First-principles data

With rev-vdW-DF2, we obtain for SbICl2 in P21/m, monoclinic a cell volume of 254.0 Å³, a number of formula units Z of 2 and a volume per atom of 31.75 Å³.
With PET-OMat-S (machine-learned potential), we obtain for BaAgIn6 in P4/mmm a cell volume (Z = 1) of 231.6 Å³ and a volume per atom of 28.95 Å³.
Calculations on Ni3Si in I4/mmm, tetragonal with MACE-MPA-0 (machine-learned potential) yield a cell volume of 85.91 Å³, a number of formula units Z of 2 and a volume per atom of 10.74 Å³.
Calculations on CaScCu2Si2 in P-3m1, trigonal with SevenNet-0 (machine-learned potential) yield a cell volume of 105.5 Å³, a number of formula units Z of 1 and a volume per atom of 17.59 Å³.
Calculations on Ag2HgGeTeSe3 in Cm, monoclinic with r2SCAN+rVV10 yield a cell volume (Z = 2) of 433.9 Å³.
Calculations on LiHgBr3 in C2/m with CHGNet 0.3.0+D3(BJ) (machine-learned potential) yield a cell volume of 569.4 Å³ and a number of formula units Z of 4.
Calculations on La3Ni2IrO9 in C2/c, monoclinic with r2SCAN+U yield a cell volume (Z = 4) of 739.2 Å³.
Calculations on Ag3In4 in R-3m with GGA-PBEsol yield a cell volume (hexagonal axes, 21 atoms) of 440.4 Å³.
Calculations on δ-WN with r²SCAN yield a cell volume (2 atoms) of 20.50 Å³.
Calculations on ordered W0.5Mo0.5S0.5Se1.5 in Pm, monoclinic with r2SCAN+D3(BJ) yield a cell volume (12 atoms) of 238.4 Å³.
Calculations on InSn3 in I4/mmm with GGA-PBE yield a cell volume (8 atoms) of 222.9 Å³ and a volume per atom of 27.87 Å³.
With GGA-PBEsol, we obtain for Mg5Co9Sb7 in P-6, hexagonal a cell volume (Z = 1) of 345.4 Å³.